First-principles data

According to r2SCAN+U, tetragonal FeO$_{6}$ScTe in P4$_{2}$nm has a magnitude of the Fe spin magnetic moment with spin-orbit coupling of 4.05 μ_B.
At the r2SCAN+U level, TlMnGaF6 in P312 shows a magnitude of the Mn spin magnetic moment with spin-orbit coupling of 4.28 μ_B and a net spin magnetisation including spin-orbit coupling of 5.00 μB per formula unit.
According to r2SCAN+rVV10, rhombohedral GdSiTe$_{3}$ in R-3 has a magnitude of the Gd spin magnetic moment with spin-orbit coupling of 7.02 μ_B.
According to r2SCAN+U, Sr2CoWO6 in P-1 has a magnitude of the Co spin magnetic moment with spin-orbit coupling of 2.62 μ_B.
At the r2SCAN+rVV10 level, trigonal Ag$_{2}$NpSe$_{3}$ in P31m shows a magnitude of the Np spin magnetic moment with spin-orbit coupling of 2.91 μ_B.
According to r2SCAN+rVV10, Tl2HgNpI6 in R3 has a magnitude of the Np spin magnetic moment with spin-orbit coupling of 3.01 μ_B and a net spin magnetisation including spin-orbit coupling of 2.91 μB per formula unit.
According to r2SCAN, orthorhombic C$_{2}$PtSc$_{4}$ in Cmcm has a magnitude of the Sc spin magnetic moment with spin-orbit coupling of 0.10 μ_B and a net spin magnetisation including spin-orbit coupling of 1.25 μB per formula unit.
At the r2SCAN+U level, KPuIrO6 in Imma shows a magnitude of the Pu spin magnetic moment with spin-orbit coupling of 2.08 μ_B, a magnitude of the Ir spin magnetic moment with spin-orbit coupling of 0.46 μ_B, a magnitude of the O spin magnetic moment with spin-orbit coupling of 0.15 μ_B and a net spin magnetisation including spin-orbit coupling of 0.85 μB per formula unit.
At the r2SCAN level, tetragonal Ir$_{3}$MnZr$_{4}$ in I4/mmm shows a magnitude of the Zr spin magnetic moment with spin-orbit coupling of 0.16 μ_B, a magnitude of the Mn spin magnetic moment with spin-orbit coupling of 3.54 μ_B and a net spin magnetisation including spin-orbit coupling of 3.02 μB per formula unit.
According to r2SCAN+U, monoclinic AcNpO$_{4}$ in C2/c has a magnitude of the Np spin magnetic moment with spin-orbit coupling of 1.67 μ_B and a net spin magnetisation including spin-orbit coupling of 1.87 μB per formula unit.
According to r2SCAN+U, LaScNpO6 in P-31c has a magnitude of the Np spin magnetic moment with spin-orbit coupling of 0.97 μ_B and a net spin magnetisation including spin-orbit coupling of 0.94 μB per formula unit.
At the r2SCAN+U level, tetragonal CrGeO$_{6}$Sb in P4$_{2}$nm shows a magnitude of the Cr spin magnetic moment with spin-orbit coupling of 2.42 μ_B.